We ran r²SCAN on the (010) surface of Zr5Pd9P7 in Amm2 (ending in Pd over P and, on the other side, ending in Zr over P) and found that its mean surface energy is 1.64 J/m² and its mean tensile surface stress averaged over directions is 1.3 N/m.
We ran r²SCAN on V7Ge (100) in No. 200 (V termination above 3 V and, on the other side, V2Ge termination above V) and found that its mean surface energy is 2.65 J/m² and its mean tensile surface stress averaged over directions is 2.3 N/m.
When La3Nb8O24 (001) in No. 12 (La3O4 termination above 8 O and, on the other side, 8 O termination above 4 Nb) is calculated with r²SCAN, the mean surface energy is 1.18 J/m² and the mean tensile surface stress averaged over directions is 2.6 N/m.
We ran r²SCAN on the (001) surface of LaY2TaO7 in Cmcm (ending in Y2O3 over 2 O and, on the other side, ending in 2 O over LaTa) and found that its mean surface energy is 1.28 J/m², its filled surface states above valence top is 0.63 eV and its mean tensile surface stress averaged over directions is 0.9 N/m.
We ran r²SCAN on the (100) surface of Sr3MoN4 in C2/c (ending in N over N and Sr) and found that its mean surface energy is 0.94 J/m², its filled surface states above valence top is 0.47 eV, its empty surface states below conduction bottom is 0.50 eV and its mean tensile surface stress averaged over directions is -0.4 N/m.
We ran r²SCAN on TmMnGe (11-20) in No. 189 (Mn termination above 2 Tm and, on the other side, 2 Mn termination above 3 Ge) and found that its mean surface energy is 1.41 J/m² and its mean tensile surface stress averaged over directions is 0.7 N/m.
When half-Heusler MgCuSn (111) (Sn termination above Cu and, on the other side, Mg termination above Cu) is calculated with r²SCAN, the mean surface energy is 0.98 J/m² and the mean tensile surface stress averaged over directions is -0.9 N/m.
When the (110) surface of MgZn3S4 in I-42m (ending in Zn2S2 over MgZnS2 and, on the other side, ending in MgZnS2 over Zn2S2) is calculated with r²SCAN, the mean surface energy is 0.58 J/m² and the mean tensile surface stress averaged over directions is 0.2 N/m.
We ran r²SCAN on LaRhSi (111) in No. 198 (half a layer of La termination above Rh and, on the other side, half a layer of La termination above Si) and found that its mean surface energy is 1.50 J/m² and its mean tensile surface stress averaged over directions is 1.3 N/m.
We ran r²SCAN on Ni2Si (11-20) in No. 189 (Ni termination above 3 Si and, on the other side, 2 Ni termination above Ni) and found that its mean surface energy is 2.50 J/m² and its mean tensile surface stress averaged over directions is 2.6 N/m.
We ran r²SCAN on Hf3Zn3N (111) in No. 227 (3 Zn termination above 3 Hf and, on the other side, 3 Hf termination above ZnN3) and found that its mean surface energy is 1.91 J/m² and its mean tensile surface stress averaged over directions is 2.8 N/m.
We ran r²SCAN on the (111) surface of C15 HfW2 in Fd-3m (ending in W over Hf and, on the other side, ending in Hf over 3 W) and found that its mean surface energy is 3.45 J/m² and its mean tensile surface stress averaged over directions is 1.7 N/m.
When Ca2AlMoO6 (001) in No. 14 (Ca2O2 termination above 2 O and, on the other side, 2 O termination above AlMo) is calculated with r2SCAN+U, the mean surface energy is 1.36 J/m², the filled surface states above valence top is 0.35 eV and the mean tensile surface stress averaged over directions is 1.1 N/m.
We ran r²SCAN on Y7In3N2 (110) in No. 65 (In termination above Y and, on the other side, Y termination above YN, Y and YN) and found that its mean surface energy is 1.27 J/m² and its mean tensile surface stress averaged over directions is 1.2 N/m.
When Fe2Se3S (110) in No. 6 (2 Se termination above 2 Fe and, on the other side, SeS termination above 2 Fe) is calculated with r²SCAN, the mean surface energy is 0.81 J/m² and the mean tensile surface stress averaged over directions is 0.4 N/m.
We ran r²SCAN on Sc2NiAl8 (001) in No. 123 (ScAl termination above 2 Al and, on the other side, 2 Al termination above ScAl) and found that its mean surface energy is 1.39 J/m² and its mean tensile surface stress averaged over directions is 1.9 N/m.
We ran r²SCAN on Y4PdAu3 (001) in No. 25 (Y termination above Au and, on the other side, Y termination above Pd) and found that its mean surface energy is 1.08 J/m² and its mean tensile surface stress averaged over directions is 1.1 N/m.
We ran r²SCAN on the (001) surface of Sr2CaMoO6 in P21/c (ending in 2 O over CaMo and, on the other side, ending in O over 2 Sr) and found that its mean surface energy is 1.01 J/m², its filled surface states above valence top is 0.60 eV and its mean tensile surface stress averaged over directions is 0.9 N/m.
When β-AgVO3 (100) in No. 8 (half a layer of Ag termination above O and O and, on the other side, half a layer of Ag termination above O) is calculated with r²SCAN, the mean surface energy is 0.38 J/m² and the mean tensile surface stress averaged over directions is -0.1 N/m.
When the (110) surface of Ta2FeB2 in P4/mbm (ending in half a plane of B over Ta and, on the other side, ending in half a plane of B over Ta2B2) is calculated with r²SCAN, the mean surface energy is 3.72 J/m² and the mean tensile surface stress averaged over directions is 3.7 N/m.
We ran r²SCAN on Ca2LaSbO6 (001) in No. 14 (O termination above O and LaSb and, on the other side, O termination above Ca) and found that its mean surface energy is 1.08 J/m², its filled surface states above valence top is 0.27 eV, its empty surface states below conduction bottom is 0.87 eV and its mean tensile surface stress averaged over directions is 0.4 N/m.
We ran r²SCAN on UFe3B2 (0001) in No. 191 (UB2 termination above 3 Fe and, on the other side, 3 Fe termination above UB2) and found that its mean surface energy is 2.82 J/m² and its mean tensile surface stress averaged over directions is 1.2 N/m.
We ran r²SCAN on cubic Laves phase GdFe2 (100) (Gd termination above 2 Fe and, on the other side, 2 Fe termination above Gd) and found that its mean surface energy is 1.59 J/m² and its mean tensile surface stress averaged over directions is 0.8 N/m.
When monoclinic Ga2S3 (110) (S termination above S and Ga and, on the other side, S termination above Ga and S) is calculated with r²SCAN, the mean surface energy is 0.55 J/m² and the mean tensile surface stress averaged over directions is 0.1 N/m.